Calculated properties

We ran r2SCAN and r2SCAN+rVV10 on SiP2Se6 (space group R3) (remark: signs depend on the cell's orientation) and found that its Pockels coefficient r22 is 2.86 pm/V, its Pockels coefficient r33 is 1.20 pm/V, its Pockels coefficient r41 is 0.44 pm/V, its Pockels coefficient r11 is 0.15 pm/V, its Pockels coefficient r13 is -0.08 pm/V and its Pockels coefficient r51 is -0.04 pm/V.